Task: estimate the r2SCAN+rVV10 result for CsRbSiTe3 (C2/m).
Answer: conventional cell volume (24 atoms) 1005 Å³

Task: estimate the DFT-r2SCAN result for D019 WIr3 (P63/mmc).
Answer: conventional cell volume 115.5 Å³ and number of atoms in the cell 8

Task: estimate the DFT-r2SCAN result for SiCN2 (Pmn21).
Answer: conventional cell volume 71.43 Å³, number of formula units Z 2 and volume per atom 8.929 Å³

Q: What does DFT-HSE06 give for Ba3Al3TaSi2O14 (P321)?
A: The conventional cell volume is 318.8 Å³ and the number of atoms in the cell is 23.

Q: What does HSEsol give for RaAu2Cl6 (Immm)?
A: The conventional cell volume is 496.3 Å³ and the number of formula units Z is 2.

Task: estimate the DFT-PBEsol result for AuReN2 (P63/mmc).
Answer: conventional cell volume 92.40 Å³ and number of formula units Z 2

Task: estimate the EAM (force field) result for Cu3Mo13 (Amm2).
Answer: conventional cell volume 488.4 Å³, number of atoms in the cell 32 and volume per atom 15.26 Å³

Task: estimate the DFT-r2SCAN result for Ni4BeAs (P4/nmm).
Answer: conventional cell volume (12 atoms) 124.6 Å³ and volume per atom 10.38 Å³

Task: estimate the DFT-PBEsol result for Mg4IrPtIn2 (P-6m2).
Answer: conventional cell volume (8 atoms) 153.8 Å³

Q: What does r2SCAN+rVV10 give for C6H18FeHgN4Sb2Se5 (P-1)?
A: The conventional cell volume (Z = 2) is 916.1 Å³ and the volume per atom is 12.38 Å³.

Q: What does DFT-PBEsol give for V2Al (Cmcm)?
A: The conventional cell volume (12 atoms) is 163.3 Å³.

Q: What does MACE-MPA-0 (machine-learned potential) give for LuTaO4 (P-4m2)?
A: The conventional cell volume is 66.96 Å³ and the number of atoms in the cell is 6.

Q: What does HSEsol give for ReNbB2 (Amm2)?
A: The conventional cell volume (8 atoms) is 82.53 Å³.

Task: estimate the bond-order (force field) result for Cd3Se2Te (Imm2).
Answer: conventional cell volume (Z = 2) 354.5 Å³

Q: What does HISS+SOC give for barium oxide (BaO) (P63/mmc)?
A: The conventional cell volume is 98.06 Å³, the number of atoms in the cell is 4 and the volume per atom is 24.51 Å³.

Task: estimate the DFT-r2SCAN result for LuSnSbO6 (Pna21).
Answer: conventional cell volume (Z = 4) 434.5 Å³ and volume per atom 12.07 Å³

Q: What does DFT-PBEsol give for CdHgSe2 (P-4m2)?
A: The conventional cell volume is 114.1 Å³ and the number of formula units Z is 1.

Task: estimate the r2SCAN+U result for Ni3FeO4 (Cmmm).
Answer: conventional cell volume 150.9 Å³, number of atoms in the cell 16 and volume per atom 9.430 Å³

Q: What does r2SCAN+rVV10 give for Y5InSe4 (I4/m)?
A: The conventional cell volume is 498.8 Å³, the number of atoms in the cell is 20 and the volume per atom is 24.94 Å³.

Task: estimate the rigid-ion Morse (force field) result for ordered Ba0.5Sr0.5Zr0.5Ti0.5O3 (P4/nmm).
Answer: conventional cell volume 268.5 Å³ and number of atoms in the cell 20

Q: What does BLYP give for Ba3SrCa2F6 (C2/m)?
A: The conventional cell volume is 659.6 Å³, the number of atoms in the cell is 24 and the volume per atom is 27.48 Å³.

Q: What does r2SCAN+rVV10 give for CsSrInSe3 (Cmcm)?
A: The conventional cell volume (Z = 4) is 835.0 Å³.

Q: What does MACE-MPA-0 (machine-learned potential) give for ordered Ti0.125Zr0.875 (Immm)?
A: The conventional cell volume is 360.1 Å³, the number of atoms in the cell is 16 and the volume per atom is 22.51 Å³.

Q: What does DFT-r2SCAN give for ordered Ba0.5Ca1.5Zn (P4mm)?
A: The conventional cell volume (6 atoms) is 198.4 Å³.

Task: estimate the DFT-r2SCAN result for CsLiTe (P-6m2).
Answer: conventional cell volume 113.6 Å³ and number of formula units Z 1

Task: estimate the PET-OMat-S (machine-learned potential) result for RuCoIrSi6 (I4mm).
Answer: conventional cell volume 262.5 Å³, number of atoms in the cell 18 and volume per atom 14.58 Å³

Task: estimate the revPBE+D3 result for zircon (ZrSiO4).
Answer: conventional cell volume (Z = 4) 264.2 Å³ and volume per atom 11.01 Å³

Task: estimate the DFT-r2SCAN result for LaCN2Br (P21/m).
Answer: conventional cell volume 170.4 Å³, number of formula units Z 2 and volume per atom 17.04 Å³

Task: estimate the r2SCAN+rVV10 result for Li5Sr2Sb4 (Immm).
Answer: conventional cell volume 530.4 Å³, number of formula units Z 2 and volume per atom 24.11 Å³

Q: What does PET-MAD-S 1.6 (machine-learned potential) give for ordered Cu3Sn0.5Ge0.5 (Pmm2)?
A: The conventional cell volume (8 atoms) is 105.5 Å³.

Q: What does MACE-MPA-0 (machine-learned potential) give for α-lithium gallate (R-3m)?
A: The conventional cell volume (hexagonal axes, Z = 3) is 109.0 Å³.

Q: What does DFT (LDA) give for CaBe2P2 (P-3m1)?
A: The conventional cell volume (5 atoms) is 76.27 Å³.